Laboratory data

CePd3B (antiperovskite LaPd3B type, as-cast, low-temperature linear term near 0.4 K) | measured | Sommerfeld coefficient 3700 mJ/(mol K²)
CeNi5 | measured | Sommerfeld coefficient 40 mJ/(mol K²)
NbN0.63C0.27 (Fm-3m, B1) | measured | Sommerfeld coefficient 4.6 mJ/(mol K²)
Mg2Si0.8Sn0.2 (polycrystal, 1.7e+20 carriers per cm³, n-type, Sb-doped, Mg excess) | measured | Sommerfeld coefficient 0.33 mJ/(mol K²)
C6Li (stage 1) | measured | Sommerfeld coefficient 3 mJ/(mol K²)
U0.85La0.15Al2 | measured | Sommerfeld coefficient 238 mJ/(mol K²)
CeS1.393 (from data above magnetic transition) | measured | Sommerfeld coefficient 71 mJ/(mol K²)
Cr2GeC (P63/mmc, Cr2AlC type) | measured | Sommerfeld coefficient 25 mJ/(mol K²)
UAlCo (P-62m, Fe2P type) | measured | Sommerfeld coefficient 65 mJ/(mol K²)
UPdSn (P63/mmc, CaIn2 type, low-temperature C/T, lowest T or extrapolated to 0 K) | measured | Sommerfeld coefficient 4.3 mJ/(mol K²)
SrRu4Sb12 (Im-3, filled skutterudite, C/T extrapolated to 0 K) | measured | Sommerfeld coefficient 11 mJ/(mol K²)
Tc | measured | Sommerfeld coefficient 4 mJ/(mol K²)